First-principles data

* BaTiO₃ [Amm2]: r2SCAN (remark: signs depend on the cell's orientation) nonlinear optical coefficient d33 17.5 pm/V, nonlinear optical coefficient d31 12.3 pm/V, nonlinear optical coefficient d32 5.05 pm/V
* ZnO [P3m1]: r2SCAN (remark: signs depend on the cell's orientation) nonlinear optical coefficient d33 24.0 pm/V, nonlinear optical coefficient d31 -10.8 pm/V, nonlinear optical coefficient d22 -9.55 pm/V
* Ba(AsF6)2 [P1]: r2SCAN (remark: signs depend on the cell's orientation) nonlinear optical coefficient d22 0.40 pm/V, nonlinear optical coefficient d16 -0.27 pm/V, nonlinear optical coefficient d14 -0.15 pm/V, nonlinear optical coefficient d23 -0.02 pm/V, nonlinear optical coefficient d33 -0.02 pm/V, nonlinear optical coefficient d32 -0.01 pm/V
* CdBeSe₂ [Pmn2₁]: r2SCAN (remark: signs depend on the cell's orientation) nonlinear optical coefficient d32 17.5 pm/V, nonlinear optical coefficient d31 -10.7 pm/V, nonlinear optical coefficient d33 2.57 pm/V
* AgBi₅S₈ [F-43m]: r2SCAN (remark: signs depend on the cell's orientation) nonlinear optical coefficient d14 34.2 pm/V
* LaYCu2O2Te2 [P4mm]: r2SCAN (remark: signs depend on the cell's orientation) nonlinear optical coefficient d31 -6.12 pm/V, nonlinear optical coefficient d33 5.15 pm/V
* K3Nb(O2)4 [I-42m]: r2SCAN (remark: signs depend on the cell's orientation) nonlinear optical coefficient d14 -0.61 pm/V
* PtSiS [Pca2₁]: r2SCAN (remark: signs depend on the cell's orientation) nonlinear optical coefficient d33 -7.03 pm/V, nonlinear optical coefficient d31 1.74 pm/V, nonlinear optical coefficient d32 -0.63 pm/V